Calculated properties

When Ag vacancy in orthorhombic Ag2SO4 in Fddd is calculated with r2SCAN with HSE06 band edges (remark: further charges may be stable), the acceptor ionization energy (-/0) is 1.12 eV and the Ec − ε(-/0) is 1.89 eV.
We ran WC on trigonal MgHgCdS3 (magnesium mercury cadmium sulfide) in P3m1, no. 156 and found that its heat of formation is -0.73 eV per atom.
We ran r²SCAN on a dilute Nb solute in D022 TiAl3 in I4/mmm (remark: it replaces Ti) and found that its dissolution enthalpy under solute-saturated conditions is 0.01 eV and its misfit volume ΔV is 0.5 Å³ per solute atom.
We ran r2SCAN+rVV10 on monoclinic Na5InSe4 (sodium indium selenide) in P2_1/m, no. 11 and found that its indium electric field gradient (Vzz) is -2.08 ×10²¹ V/m², its ηQ(In) is 0.47, its magnitude of the In quadrupole coupling constant is 38.8 MHz and its highest-frequency In NQR line is 6.35 MHz.
When TbHICl in R3m is calculated with r2SCAN+rVV10 shifted to the HSE06 gap (remark: 4f levels left out), the direct absorption edge (α = 1 μm⁻¹) is 4.40 eV, the calculated absorption onset relative to the band gap is 0.12 eV, the direct absorption edge (α = 10 μm⁻¹) is 4.49 eV, the linear absorption coefficient (direct transitions, 589 nm) is 0.00 per μm and the ideal solar cell efficiency for a 0.5 μm thick absorber with direct absorption only is 0.0 %.
We ran LDA on orthorhombic Cr2Fe intermetallic in Cmcm, no. 63 and found that its calculated VBM–CBM gap is 0.00 eV.
We ran r²SCAN on monoclinic Tl3Sc2CrS6 (thallium scandium chromium sulfide) in C2/m, no. 12 and found that its CBM effective mass is 1.80 m_0.
When tetragonal YHfTiIr2 intermetallic in I-4m2, no. 119 is calculated with r²SCAN, the calculated band gap with SOC is 0.00 eV.
We ran r²SCAN on Ca2HfO4 in Pbam and found that its phonon free energy Fph(50 K) is 61 meV per atom, its phonon free energy Fph(100 K) is 59 meV per atom, its phonon free energy Fph(200 K) is 51 meV per atom, its phonon free energy Fph(298 K) is 34 meV per atom, its phonon free energy Fph(600 K) is -53 meV per atom and its phonon free energy Fph(1000 K) is -226 meV per atom.
We ran BEEF-vdW on Co2Ni2SnGe in Pmc21 and found that its magnetization M is 0.18 μ_B/atom.
When hexagonal Sc3CoGa3Ge2 (scandium cobalt gallium germanide) in P-62m, no. 189 is calculated with r²SCAN, the G-modulus is 77.0 GPa, the tensile modulus is 186 GPa, the lateral contraction ratio ν is 0.21, the density is 6.08 g/cm^3, the K is 107 GPa and the universal anisotropic index is 0.16.
We ran HSE06 on cubic PtLiAgSb (platinum lithium silver antimonide) in F-43m, no. 216 and found that its heat of formation is -0.45 eV per atom.
When a V(Ta)^× center in cubic TaW intermetallic in Fd-3m, no. 227 (Ta-rich) is calculated with r²SCAN, the formation energy of the unrelaxed defect is 3.95 eV and the change in total magnetization is 0.0 μ_B.
When a S(O) center in amorphous HfSiO4 (mean over sites) is calculated with HSE06 (remark: this method failed its lab check; a learned potential made the glass), the ε(0/2+) − Ev is 1.91 eV and the Ec − ε(0/2+) is 4.03 eV.
When hexagonal YPtIn intermetallic in P-62m, no. 189 is calculated with r²SCAN, the pressure dependence ∂νi/∂P of the highest-frequency vibration is 3.0 cm-1/GPa, the mode Grüneisen parameter γ(ω_max) is 1.76, the lowest mode Grüneisen parameter γi, excluding modes below 50 cm-1 is 1.1 and the volumetric elastic modulus is 110 GPa.
We ran r2SCAN+U on a random alloy of Ca2Ni0.75Co0.25WO6 in P21/c and found that its heat of mixing is 0.2 meV per atom, its symmetric Margules parameter W is 0.008 eV per shared site, its density is 6.03 g/cm^3 and its relative excess volume V^E/V_Vegard is 0.0 %.
When triclinic BaFe(BO3)2 in P-1, no. 2 is calculated with r2SCAN+U (remark: without LO-TO splitting), the ω_max(Γ) is 1264 cm⁻¹.
We ran r2SCAN with HSE06's shift on amorphous Ta25.7W2.5O71.8 (remark: a learned potential made the glass) and found that its calculated E_Tauc is 4.427 eV and its refractive index at 633 nm is 2.078.
When V4O5(AsO4)2 in P1 is calculated with r2SCAN and HSE06 (remark: signs depend on the cell's orientation), the piezoelectric charge coefficient d21 is 2.0 pC/N, the piezoelectric charge coefficient d22 is -1.8 pC/N, the piezoelectric charge coefficient d23 is -1.0 pC/N, the piezoelectric charge coefficient d24 is 2.4 pC/N, the piezoelectric charge coefficient d25 is -3.8 pC/N and the piezoelectric charge coefficient d26 is -0.1 pC/N.
We ran r²SCAN on orthorhombic LuCuZrS4 (lutetium copper zirconium sulfide) in Imma, no. 74 and found that its energy above hull (E_hull) is 0.0 meV per atom, its cohesive energy is 5.35 eV per atom and its density is 5.15 g/cm^3.
We ran r2SCAN+rVV10 on Fr2LiAmCl6 in Fm-3m and found that its NN Li–Cl separation is 2.58 angstrom, its NN Am–Cl separation is 2.70 angstrom and its NN Fr–Cl separation is 3.74 angstrom.
We ran r2SCAN+rVV10 on cubic antiperovskite Sr3AsN (remark: has imaginary modes) and found that its most negative vibrational frequency of the lattice is -49 cm⁻¹, its ω_max is 455 cm⁻¹ and its highest zone-center longitudinal optical phonon frequency is 391 cm⁻¹.
We ran GGA-PBEsol on monoclinic BaMgH2O2At2 in Cm, no. 8 and found that its min. optical phonon freq. at Γ (imag. as negative) is 31.77 cm⁻¹, its ⟨ε∞⟩ is 4.065 and its n∞ (orientational average) is 2.016.
When electrons in monoclinic ZrSe2S in P2_1/m, no. 11 is calculated with HSE06+SOC, the absolute Seebeck coefficient S(T = 600 K) at doping level N = 1e+18 cm⁻³ is -607 μV/K, the absolute Seebeck coefficient S(T = 600 K) at doping level N = 1e+19 cm⁻³ is -410 μV/K, the absolute Seebeck coefficient S(T = 600 K) at doping level N = 1e+20 cm⁻³ is -220 μV/K and the absolute Seebeck coefficient S(T = 600 K) at doping level N = 1e+21 cm⁻³ is -87 μV/K.